DFT results

crystal & symmetry & functional & result \\
\hline
BeRb2SnTe4 & Fddd, #70 & r2SCAN+rVV10 & distance to the convex hull 69 meV/atom; cohesive energy 3.06 eV atom⁻¹; calculated density 4.44 g/cc; heat of formation with spin-orbit effects included -0.676 eV atom⁻¹ \\
Na2CaNpCl8 & P2/m & r2SCAN+U & distance to the convex hull 36 meV/atom; calculated density 2.95 g/cc \\